Simulation summary

Compound  Symmetry  Method  Result
Au$_9$In$_4$:Ag (7 Ag_Au per 36 Au sites)  -  DFT-r2SCAN  ΔV/V on formation from the elements -6.29 %; ΔH$_f$ -0.1698 eV/atom; energy above the convex hull of competing phases -0.0007 eV/atom
Cu$_5$Ag$_2$  #12  DFT-r2SCAN  E$_{hull}$ 85 meV per atom; cohesion energy 3.52 eV atom⁻¹; electronic DOS g(E$_F$) 0.28 per eV per atom; band value of the electronic specific heat coefficient 4.69 mJ/(mol K²); crystallographic density D$_x$ 9.61 g/cc
Au$_2$InBi  #59  DFT-r2SCAN  E$_{hull}$ 0.0 meV per atom; cohesion energy 3.04 eV atom⁻¹; electronic DOS g(E$_F$) 0.35 per eV per atom; band value of the electronic specific heat coefficient 3.28 mJ/(mol K²); crystallographic density D$_x$ 12.39 g/cc; SOC-corrected formation energy -0.150 eV atom⁻¹
AuIr$_5$S$_8$  #216  DFT-r2SCAN  S$_{vib}$(50 K) 45 J/(mol K); S$_{vib}$(100 K) 126 J/(mol K); S$_{vib}$(200 K) 280 J/(mol K); S$_{vib}$(298 K) 396 J/(mol K); S$_{vib}$(600 K) 626 J/(mol K); S$_{vib}$(1000 K) 799 J/(mol K)